NaPa4 (#129) by r2SCAN -> magnetic moment per formula unit 0.00 μB